DFT results

At the DFT-r2SCAN level, MgVO(AsO4) (P212121) shows a constant-volume heat capacity at 50 K of 20.8 J/(mol K), a constant-volume heat capacity at 100 K of 55.2 J/(mol K), a constant-volume heat capacity at 200 K of 111.2 J/(mol K), a constant-volume heat capacity at 298 K of 143.2 J/(mol K), a constant-volume heat capacity at 600 K of 180.8 J/(mol K) and a constant-volume heat capacity at 1000 K of 192.0 J/(mol K).
According to PBEsol+DMFT, Mn3 Nb1 Ti2 (No. 123) has an electronic specific heat coefficient C_el/T of 14.940 mJ/(mol K²).
According to DFT-r2SCAN, Y2Pd8As (P4/mmm) has an energy above the ground-state hull of 0.0 meV atom⁻¹, an atomization energy per atom of 4.79 eV atom⁻¹, a density of states at the Fermi energy of 0.21 per eV per atom, an unrenormalised electronic heat capacity coefficient of 5.3 mJ/(mol K²) and a ρ of 9.82 g/cm3.
According to DFT-r2SCAN, BaMgAu5Si2 (P4/mmm) has an energy above the ground-state hull of 76 meV atom⁻¹, an atomization energy per atom of 3.78 eV atom⁻¹, a density of states at the Fermi energy of 0.32 per eV per atom, an unrenormalised electronic heat capacity coefficient of 6.84 mJ/(mol K²), a ρ of 9.86 g/cm3 and a spin-orbit-corrected formation energy per atom of -0.434 eV atom⁻¹.